{"formula": "FeRhPt2", "sg": "P4/mmm", "xc": "r2SCAN", "volume per atom [Å^3/atom]": 14.3}
{"formula": "TiVN2", "sg": "I41/amd", "case": "(105) surface", "xc": "r2SCAN", "surface energy [J/m^2]": 2.07}
{"formula": "Mn4FePt3", "sg": "Pmmm", "xc": "PBEsol", "ΔEf [eV per atom]": -0.10}
{"formula": "tetragonal niobium arsenide (001)/titanium dioxide (112) (I41/amd)", "xc": "r2SCAN+rVV10", "shortest interatomic distance across the interface [angstrom]": 2.09}
{"formula": "C22H30N12O8Zn", "sg": "P-1", "xc": "r2SCAN+rVV10", "electron effective mass for density of states calculations [m0]": 9.4, "NC (300 K) [cm⁻³]": 7.3e+20, "ΔE to next CB [eV]": 0.00, "mh* [m0]": 17, "density-of-states mass md* for holes [m0]": 10, "effective density of states in the valence band at 300 K [cm⁻³]": 8.5e+20}
{"formula": "IrKS2", "sg": "R3m, no. 160", "case": "under uniaxial strain of -1.5% in the [0001] direction", "xc": "LDA", "softest optical mode frequency at q = 0 (negative if unstable) [cm⁻¹]": 124.2}
{"formula": "Al4Co2PtRu", "case": "thin (11-20)-oriented layer, ≈8-Å-thick layer, film plane {110} in the underlying cubic frame, outermost Al exchanged for Si", "xc": "HSE06", "remark": "doubtful", "work function φ [eV]": 4.78}
{"formula": "Nb2Ta", "case": "thin (001)-oriented layer, ≈10 Å thick, Nb → Hf substitution at the outermost Nb sites", "xc": "r2SCAN", "work function φ [eV]": 3.51}
{"formula": "AlBeInS4", "sg": "I-4, no. 82", "xc": "r2SCAN", "nearest-neighbour Be–S distance [angstrom]": 2.12, "nearest-neighbour Al–S distance [angstrom]": 2.26, "nearest-neighbour In–S distance [angstrom]": 2.48}
{"formula": "HfN2Ti", "sg": "P4/mmm, no. 123", "case": "at T = 600 K", "xc": "r2SCAN", "remark": "metallic, and in good metals electrons carry most of the heat; by r2SCAN, their part is 31 W/(m K) at 300 K; the lattice part leaves out scattering by electrons, so may be too high", "lattice thermal conductivity (κl) along [100] [W/m·K]": 16, "LTC along the b-axis [W/m·K]": 16, "κL,c [W/m·K]": 9.8}
{"formula": "HfSiSe", "sg": "P4/nmm", "case": "holes", "xc": "HSE06 + spin-orbit coupling", "Seebeck coefficient S at T = 300 K and doping concentration 1e+18 cm⁻³ [μV/K]": -3, "Seebeck coefficient S at T = 300 K and doping concentration 1e+19 cm⁻³ [μV/K]": -3, "Seebeck coefficient S at T = 300 K and doping concentration 1e+21 cm⁻³ [μV/K]": -4}
{"formula": "CoGaNbS4", "sg": "Pm, no. 6", "xc": "r2SCAN+rVV10", "energy change from FM to the most stable non-FM ordering [meV per magnetic atom]": -133}